Simulation summary

Calculations on rhombohedral Ca₄IrO₆ (R-3c) with r2SCAN yield a per-axis rms displacement of Ca atoms from equilibrium at 0 K of 0.047 Å, a per-axis rms displacement of Ir atoms from equilibrium at 0 K of 0.026 Å and a per-axis rms displacement of O atoms from equilibrium at 0 K of 0.058 Å. With r2SCAN+U, we obtain for HgCoNpO6 (P-31c) a V/N of 12.7 A^3/atom.